Computed values

We ran HSE06 with spin–orbit coupling on holes in BaLaGaS4 (space group P21/m) and found that its 300 K Seebeck coefficient when doped to 1e+18 carriers per cubic centimeter is 530 μV/K, its 300 K Seebeck coefficient when doped to 1e+19 carriers per cubic centimeter is 334 μV/K, its 300 K Seebeck coefficient when doped to 1e+20 carriers per cubic centimeter is 154 μV/K and its 300 K Seebeck coefficient when doped to 1e+21 carriers per cubic centimeter is 29 μV/K.

When electrons in rock-salt SnTe (space group Fm-3m) is calculated with r2SCAN with spin–orbit coupling (remark: The undoped crystal's own electrons and holes change the coefficient by 10 μV/K or more up to 10¹⁸ per cm³ at 300 K, up to 10¹⁹ at 600 K and up to 10²⁰ at 900 K, and the second set's often at heavier doping and lower temperature too. Those values, of which some even have their sign reversed, hang on the gap, and on giving electrons and holes the same relaxation time. r2SCAN usually makes a gap too narrow. HSE06 gives these bands a gap of 0.06 eV), the 300 K Seebeck coefficient when doped to 1e+18 carriers per cubic centimeter is -181 μV/K, the 300 K Seebeck coefficient when doped to 1e+19 carriers per cubic centimeter is -299 μV/K, the 300 K Seebeck coefficient when doped to 1e+20 carriers per cubic centimeter is -129 μV/K and the 300 K Seebeck coefficient when doped to 1e+21 carriers per cubic centimeter is -62 μV/K.

When negative charge carriers (e⁻) in RbBO2 (space group R-3c, rhombohedral) is calculated with r2SCAN with spin–orbit coupling, the 300 K Seebeck coefficient when doped to 1e+18 carriers per cubic centimeter is -415 μV/K, the 300 K Seebeck coefficient when doped to 1e+19 carriers per cubic centimeter is -224 μV/K and the 300 K Seebeck coefficient when doped to 1e+20 carriers per cubic centimeter is -74 μV/K.

When holes in K2NaAlF6 (space group Fm-3m) is calculated with HSE06 with spin–orbit coupling (remark: The holes are so heavy that they may hop rather than move in bands, which the calculation assumes), the 300 K Seebeck coefficient when doped to 1e+18 carriers per cubic centimeter is 826 μV/K, the 300 K Seebeck coefficient when doped to 1e+19 carriers per cubic centimeter is 628 μV/K, the 300 K Seebeck coefficient when doped to 1e+20 carriers per cubic centimeter is 430 μV/K and the 300 K Seebeck coefficient when doped to 1e+21 carriers per cubic centimeter is 233 μV/K.

When holes in Na3TaF8 (space group C2/c) is calculated with r2SCAN with spin–orbit coupling (remark: The holes are so heavy that they may hop rather than move in bands, which the calculation assumes), the 300 K Seebeck coefficient when doped to 1e+18 carriers per cubic centimeter is 787 μV/K, the 300 K Seebeck coefficient when doped to 1e+19 carriers per cubic centimeter is 588 μV/K, the 300 K Seebeck coefficient when doped to 1e+20 carriers per cubic centimeter is 390 μV/K and the 300 K Seebeck coefficient when doped to 1e+21 carriers per cubic centimeter is 192 μV/K.

We ran r2SCAN with spin–orbit coupling on negative charge carriers (e⁻) in tetragonal CoMg2H5 (remark: The undoped crystal's own electrons and holes change the coefficient by 10 μV/K or more up to 10¹⁹ per cm³ at 600 K and up to 10²⁰ at 900 K, and the second set's often at heavier doping and lower temperature too. Those values hang on the gap, and on giving electrons and holes the same relaxation time. r2SCAN usually makes a gap too narrow. HSE06 gives these bands a gap of 1.32 eV) and found that its 300 K Seebeck coefficient when doped to 1e+18 carriers per cubic centimeter is -514 μV/K, its 300 K Seebeck coefficient when doped to 1e+19 carriers per cubic centimeter is -318 μV/K, its 300 K Seebeck coefficient when doped to 1e+20 carriers per cubic centimeter is -138 μV/K and its 300 K Seebeck coefficient when doped to 1e+21 carriers per cubic centimeter is -35 μV/K.

We ran HSE06 with spin–orbit coupling on negative charge carriers (e⁻) in TiBa2O4 (space group I4/mmm, tetragonal) and found that its 300 K Seebeck coefficient when doped to 1e+18 carriers per cubic centimeter is -541 μV/K, its 300 K Seebeck coefficient when doped to 1e+19 carriers per cubic centimeter is -342 μV/K, its 300 K Seebeck coefficient when doped to 1e+20 carriers per cubic centimeter is -146 μV/K and its 300 K Seebeck coefficient when doped to 1e+21 carriers per cubic centimeter is -20 μV/K.

When electrons in NaLiS (space group P4/nmm) is calculated with HSE06 with spin–orbit coupling, the 300 K Seebeck coefficient when doped to 1e+18 carriers per cubic centimeter is -348 μV/K, the 300 K Seebeck coefficient when doped to 1e+19 carriers per cubic centimeter is -164 μV/K and the 300 K Seebeck coefficient when doped to 1e+20 carriers per cubic centimeter is -46 μV/K.

When negative charge carriers (e⁻) in NaBa4CuO10C2 (space group I-42m, tetragonal) is calculated with HSE06 with spin–orbit coupling, the 300 K Seebeck coefficient when doped to 1e+18 carriers per cubic centimeter is -580 μV/K, the 300 K Seebeck coefficient when doped to 1e+19 carriers per cubic centimeter is -382 μV/K, the 300 K Seebeck coefficient when doped to 1e+20 carriers per cubic centimeter is -184 μV/K and the 300 K Seebeck coefficient when doped to 1e+21 carriers per cubic centimeter is -31 μV/K.

We ran HSE06 with spin–orbit coupling on negative charge carriers (e⁻) in Ba2TeO5 (space group C2/c, monoclinic) and found that its 300 K Seebeck coefficient when doped to 1e+18 carriers per cubic centimeter is -412 μV/K, its 300 K Seebeck coefficient when doped to 1e+19 carriers per cubic centimeter is -221 μV/K, its 300 K Seebeck coefficient when doped to 1e+20 carriers per cubic centimeter is -74 μV/K and its 300 K Seebeck coefficient when doped to 1e+21 carriers per cubic centimeter is -19 μV/K.

When hole transport in PtBa8Si2O14 (space group C2/m, monoclinic) is calculated with r2SCAN with spin–orbit coupling (remark: The holes are so heavy that they may hop rather than move in bands, which the calculation assumes), the 300 K Seebeck coefficient when doped to 1e+18 carriers per cubic centimeter is 726 μV/K, the 300 K Seebeck coefficient when doped to 1e+19 carriers per cubic centimeter is 527 μV/K, the 300 K Seebeck coefficient when doped to 1e+20 carriers per cubic centimeter is 327 μV/K and the 300 K Seebeck coefficient when doped to 1e+21 carriers per cubic centimeter is 111 μV/K.

When electrons in NdAlO3 (space group R-3c) is calculated with HSE06 hybrid DFT, the 300 K Seebeck coefficient when doped to 1e+18 carriers per cubic centimeter is -538 μV/K, the 300 K Seebeck coefficient when doped to 1e+19 carriers per cubic centimeter is -341 μV/K, the 300 K Seebeck coefficient when doped to 1e+20 carriers per cubic centimeter is -154 μV/K and the 300 K Seebeck coefficient when doped to 1e+21 carriers per cubic centimeter is -36 μV/K.

When negative charge carriers (e⁻) in Rb3HSe2O8 (space group C2/c, monoclinic) is calculated with HSE06 with spin–orbit coupling, the 300 K Seebeck coefficient when doped to 1e+18 carriers per cubic centimeter is -411 μV/K, the 300 K Seebeck coefficient when doped to 1e+19 carriers per cubic centimeter is -219 μV/K and the 300 K Seebeck coefficient when doped to 1e+20 carriers per cubic centimeter is -73 μV/K.

When negative charge carriers (e⁻) in Sb2OSe2 (space group C2/m, monoclinic) is calculated with HSE06 with spin–orbit coupling, the 300 K Seebeck coefficient when doped to 1e+18 carriers per cubic centimeter is -536 μV/K, the 300 K Seebeck coefficient when doped to 1e+19 carriers per cubic centimeter is -340 μV/K, the 300 K Seebeck coefficient when doped to 1e+20 carriers per cubic centimeter is -158 μV/K and the 300 K Seebeck coefficient when doped to 1e+21 carriers per cubic centimeter is -15 μV/K.

When hole transport in ZnAgYF6 (space group P-31c, trigonal) is calculated with HSE06 with spin–orbit coupling (remark: The holes are so heavy that they may hop rather than move in bands, which the calculation assumes), the 300 K Seebeck coefficient when doped to 1e+18 carriers per cubic centimeter is 806 μV/K, the 300 K Seebeck coefficient when doped to 1e+19 carriers per cubic centimeter is 608 μV/K, the 300 K Seebeck coefficient when doped to 1e+20 carriers per cubic centimeter is 409 μV/K and the 300 K Seebeck coefficient when doped to 1e+21 carriers per cubic centimeter is 209 μV/K.

We ran HSE06 with spin–orbit coupling on electrons in Ag2SeO3 (space group P21/c) and found that its 300 K Seebeck coefficient when doped to 1e+18 carriers per cubic centimeter is -483 μV/K, its 300 K Seebeck coefficient when doped to 1e+19 carriers per cubic centimeter is -287 μV/K and its 300 K Seebeck coefficient when doped to 1e+20 carriers per cubic centimeter is -116 μV/K.

When holes in Sr4Al6O12Se (space group I-43m) is calculated with HSE06 with spin–orbit coupling (remark: The holes are so heavy that they may hop rather than move in bands, which the calculation assumes), the 300 K Seebeck coefficient when doped to 1e+18 carriers per cubic centimeter is 784 μV/K, the 300 K Seebeck coefficient when doped to 1e+19 carriers per cubic centimeter is 585 μV/K, the 300 K Seebeck coefficient when doped to 1e+20 carriers per cubic centimeter is 386 μV/K and the 300 K Seebeck coefficient when doped to 1e+21 carriers per cubic centimeter is 180 μV/K.

We ran r2SCAN with spin–orbit coupling on holes in Sr5SnSe6 (space group C2/m) and found that its 300 K Seebeck coefficient when doped to 1e+18 carriers per cubic centimeter is 688 μV/K, its 300 K Seebeck coefficient when doped to 1e+19 carriers per cubic centimeter is 490 μV/K, its 300 K Seebeck coefficient when doped to 1e+20 carriers per cubic centimeter is 295 μV/K and its 300 K Seebeck coefficient when doped to 1e+21 carriers per cubic centimeter is 110 μV/K.

We ran r2SCAN with spin–orbit coupling on hole transport in Zr7Ba2O16 (space group R-3, rhombohedral) and found that its 300 K Seebeck coefficient when doped to 1e+18 carriers per cubic centimeter is 640 μV/K, its 300 K Seebeck coefficient when doped to 1e+19 carriers per cubic centimeter is 441 μV/K, its 300 K Seebeck coefficient when doped to 1e+20 carriers per cubic centimeter is 245 μV/K and its 300 K Seebeck coefficient when doped to 1e+21 carriers per cubic centimeter is 95 μV/K.

When negative charge carriers (e⁻) in alpha-Al2O3 is calculated with HSE06 with spin–orbit coupling, the 300 K Seebeck coefficient when doped to 1e+18 carriers per cubic centimeter is -372 μV/K, the 300 K Seebeck coefficient when doped to 1e+19 carriers per cubic centimeter is -184 μV/K and the 300 K Seebeck coefficient when doped to 1e+20 carriers per cubic centimeter is -54 μV/K.

When electrons in CuInSe2 (space group P-4m2) is calculated with r2SCAN with spin–orbit coupling (remark: The undoped crystal's own electrons and holes change the coefficient by 10 μV/K or more up to 10¹⁸ per cm³ at 300 K, up to 10¹⁹ at 600 K and up to 10¹⁹ at 900 K, and the second set's often at heavier doping and lower temperature too. Those values hang on the gap, and on giving electrons and holes the same relaxation time. r2SCAN usually makes a gap too narrow), the 300 K Seebeck coefficient when doped to 1e+18 carriers per cubic centimeter is -82 μV/K and the 300 K Seebeck coefficient when doped to 1e+19 carriers per cubic centimeter is -50 μV/K.

We ran HSE06 with spin–orbit coupling on electrons in SnIrS (space group P21/c) and found that its 300 K Seebeck coefficient when doped to 1e+18 carriers per cubic centimeter is -487 μV/K, its 300 K Seebeck coefficient when doped to 1e+19 carriers per cubic centimeter is -298 μV/K, its 300 K Seebeck coefficient when doped to 1e+20 carriers per cubic centimeter is -143 μV/K and its 300 K Seebeck coefficient when doped to 1e+21 carriers per cubic centimeter is -47 μV/K.

We ran HSE06 with spin–orbit coupling on electrons in ThSe2 (space group Pnma) and found that its 300 K Seebeck coefficient when doped to 1e+18 carriers per cubic centimeter is -440 μV/K, its 300 K Seebeck coefficient when doped to 1e+19 carriers per cubic centimeter is -246 μV/K and its 300 K Seebeck coefficient when doped to 1e+20 carriers per cubic centimeter is -80 μV/K.

When negative charge carriers (e⁻) in TlNaO2 (space group R-3m, rhombohedral) is calculated with r2SCAN with spin–orbit coupling (remark: The undoped crystal's own electrons and holes change the coefficient by 10 μV/K or more up to 10¹⁸ per cm³ at 900 K, and the second set's often at heavier doping and lower temperature too. Those values hang on the gap, and on giving electrons and holes the same relaxation time. r2SCAN usually makes a gap too narrow. HSE06 gives these bands a gap of 1.80 eV), the 300 K Seebeck coefficient when doped to 1e+18 carriers per cubic centimeter is -323 μV/K, the 300 K Seebeck coefficient when doped to 1e+19 carriers per cubic centimeter is -144 μV/K and the 300 K Seebeck coefficient when doped to 1e+20 carriers per cubic centimeter is -39 μV/K.